- Ac2TeI4 (space group #12): r2SCAN volume of the unit cell (14 atoms) 583.4 Å³
- SrCaAg (space group Pnma): r2SCAN cell volume (12 atoms) 407.4 Å³, volume per atom 33.95 Å³
- TiSnO3 (space group I4/m): r2SCAN conventional cell volume 575.6 Å³, number of atoms in the cell 40
- Mg4PbSiO8 (space group #156): rMS-RPBEl conventional cell volume 168.4 Å³, number of formula units Z 1
- MgLa2SiO6 (space group #148): LDA cell volume (hexagonal axes) 319.9 Å³, number of atoms in the cell 30
- BaHfIrAl (space group #216): PET-MAD-S 1.6 (machine-learned potential) unit-cell volume 324.4 Å³, number of formula units Z 4
- Pd8Si (space group #162): r2SCAN unit-cell volume (9 atoms) 131.0 Å³
- Hf2Cu2GeSiAs2 (space group P-4m2): r2SCAN+SOC unit cell volume 128.7 Å³, number of formula units Z 1
- GeBi4Te7 (space group #164): vdW-DF-cx volume of the conventional unit cell (12 atoms) 394.0 Å³
- La4MnFe3Si4 (space group P-4m2): PBEsol unit-cell volume 231.3 Å³, number of formula units Z 1
- C10H10FeN4O10 (space group #2): LDA+U conventional cell volume (Z = 1) 304.7 Å³
- LaPaAl2 (space group Amm2): r2SCAN unit cell volume (8 atoms) 213.4 Å³
- GaAlN2 (space group #156): HSE06 unit cell volume 43.52 Å³, number of formula units Z 1
- CaTiSeO6 (space group #163): PBEsol unit-cell volume (18 atoms) 214.9 Å³
- Al4AsP3 (space group #215): PET-MAD-S 1.6 (machine-learned potential) conventional cell volume 168.7 Å³, number of formula units Z 1
- EuCaHfTiO6 (space group #216): MACE-MPA-0 (machine-learned potential) unit cell volume (40 atoms) 518.5 Å³, volume per atom 12.96 Å³